Simulation summary

Ba4PdAg3 in Pmm2 by DFT-r2SCAN → E_hull 8 meV per atom, E_coh 2.95 eV per atom, electronic density of states at the Fermi level N(EF) 0.72 per eV per atom, unrenormalized Sommerfeld coefficient γ0 13.60 mJ/(mol K²), volumetric mass density 5.84 g cm⁻³
AuPd₈Si₂ in Immm, orthorhombic by DFT-r2SCAN → E_hull 70 meV per atom, E_coh 4.54 eV per atom, electronic density of states at the Fermi level N(EF) 0.37 per eV per atom, unrenormalized Sommerfeld coefficient γ0 9.5 mJ/(mol K²), volumetric mass density 11.2 g cm⁻³, spin-orbit-corrected formation energy per atom -0.396 eV per atom
AlGaSb₂ in R3m, rhombohedral by r2SCAN+rVV10, quasi-harmonic to first order, at constant pressure, with the electrons' part, if any → heat capacity at constant pressure at 300 K (r2SCAN) 93.2 J/(mol K)
Ti5CoSb2 in I4/mcm by DFT-r2SCAN → E_hull 40 meV per atom, E_coh 4.63 eV per atom, electronic density of states at the Fermi level N(EF) 0.94 per eV per atom, unrenormalized Sommerfeld coefficient γ0 17.84 mJ/(mol K²), volumetric mass density 6.50 g cm⁻³, spin-orbit-corrected formation energy per atom -0.474 eV per atom